Simulation summary

Task: estimate the r2SCAN result for TiPd14Sn [P4/mmm].
Answer: states at the Fermi level 0.87 per eV per atom

Q: What does r2SCAN give for Sc2RuGa [P4/mmm]?
A: The states at the Fermi level is 0.43 per eV per atom.

Q: What does r2SCAN give for ordered CaZn2In0.5Al1.5 [P-4m2, tetragonal]?
A: The states at the Fermi level is 0.34 per eV per atom.

Task: estimate the r2SCAN result for La2Rh3Ir2B4 [Fmmm, orthorhombic].
Answer: states at the Fermi level 0.34 per eV per atom

Q: What does r2SCAN give for MgTiAu4 [P4/mmm]?
A: The states at the Fermi level is 0.39 per eV per atom.

Task: estimate the r2SCAN+rVV10 result for RuIrSb6 [C2/m, monoclinic].
Answer: states at the Fermi level 0.62 per eV per atom

Q: What does r2SCAN give for BaPt2Zn4 [P42/mnm]?
A: The states at the Fermi level is 0.27 per eV per atom.

Task: estimate the r2SCAN result for TbNb6Sn6 [P6/mmm, hexagonal].
Answer: states at the Fermi level 0.17 per eV per atom

Q: What does r2SCAN give for YMgInGa [Pmmm]?
A: The states at the Fermi level is 0.29 per eV per atom.

Q: What does r2SCAN give for BaPd2In [Pmmn, orthorhombic]?
A: The states at the Fermi level is 0.34 per eV per atom.

Q: What does r2SCAN give for Ba3AuSn3 [C2/m]?
A: The states at the Fermi level is 0.40 per eV per atom.

Q: What does r2SCAN give for HfNi2Si3 [I4/mmm, tetragonal]?
A: The states at the Fermi level is 0.30 per eV per atom.

Task: estimate the r2SCAN result for LiRhZnSn [F-43m, cubic].
Answer: states at the Fermi level 0.35 per eV per atom

Task: estimate the r2SCAN result for Rb3Zn2F9 [R-3c, rhombohedral].
Answer: states at the Fermi level 0.70 per eV per atom

Q: What does r2SCAN give for MoGa2 [Cmcm, orthorhombic]?
A: The states at the Fermi level is 0.28 per eV per atom.

Q: What does r2SCAN give for Sr3Rh7B2 [R-3m, rhombohedral]?
A: The states at the Fermi level is 0.60 per eV per atom.

Task: estimate the r2SCAN result for Ru2AlSn [P4/mmm, tetragonal].
Answer: states at the Fermi level 0.34 per eV per atom

Task: estimate the r2SCAN result for CePtGa3 [I4mm, tetragonal].
Answer: states at the Fermi level 0.63 per eV per atom

Q: What does r2SCAN give for Ba2Al7Si [P-4m2, tetragonal]?
A: The states at the Fermi level is 0.21 per eV per atom.

Q: What does r2SCAN give for Ca3NiIn3Si2 [P-62m]?
A: The states at the Fermi level is 0.27 per eV per atom.

Task: estimate the r2SCAN result for ordered Zr0.5Ti0.5Pd3 [P4/mmm, tetragonal].
Answer: states at the Fermi level 0.23 per eV per atom

Task: estimate the r2SCAN result for CaIr2As2 [P4/nmm, tetragonal].
Answer: states at the Fermi level 0.35 per eV per atom

Task: estimate the r2SCAN result for Nb3Co2Si [Fd-3m].
Answer: states at the Fermi level 0.75 per eV per atom

Task: estimate the r2SCAN result for Nb14RhPt [Cmmm].
Answer: states at the Fermi level 0.82 per eV per atom

Q: What does r2SCAN give for La2RuAg [P2/m]?
A: The states at the Fermi level is 0.59 per eV per atom.

Q: What does r2SCAN give for YHfPt2 [P21/m, monoclinic]?
A: The states at the Fermi level is 0.42 per eV per atom.

Task: estimate the r2SCAN result for TaV2Mo2 [R-3m].
Answer: states at the Fermi level 0.80 per eV per atom

Q: What does r2SCAN give for Cr4GaGeN2 [P-6m2]?
A: The states at the Fermi level is 0.53 per eV per atom.

Q: What does r2SCAN give for Sr2MgCu4Zn3 [P-4m2]?
A: The states at the Fermi level is 0.45 per eV per atom.

Task: estimate the r2SCAN result for Ni2Be4Si [P63mc, hexagonal].
Answer: states at the Fermi level 0.095 per eV per atom

Task: estimate the r2SCAN result for Pd5AuSn4 [Immm, orthorhombic].
Answer: states at the Fermi level 0.37 per eV per atom

Task: estimate the r2SCAN result for BaPd6Ag6 [Immm, orthorhombic].
Answer: states at the Fermi level 0.35 per eV per atom